Calculated properties

| crystal | space group | system | functional | result |
|---|---|---|---|---|
| Tl2GaBr3 | Immm | - | r²SCAN+rVV10 | electrons per atom (filled shells, Br 4p) 5.3; band centre from the valence band top (filled shells, Br 4p) -2.46 eV |
| Rb3NaU2Te6 | C2/m | - | r²SCAN+rVV10 | volume 37.9 Å³ per atom |
| PtP2S6 | C2 | substitutional bromine impurity at the sulfur site, Wyckoff position 4c at (0.24, -0.0, 0.76) | DFT-HSE06 | transition level above valence band (+1/0) 0.86 eV; transition level below conduction band (+1/0) 1.05 eV; transition level above valence band (0/-1) 1.79 eV; transition level below conduction band (0/-1) 0.12 eV |
| Re4Ge7 | P-4c2 | - | DFT-r2SCAN | energy above hull 70 meV/atom; cohesive energy 5.14 eV/atom; density 12.42 g/cm³; formation energy with spin-orbit coupling 0.109 eV/atom |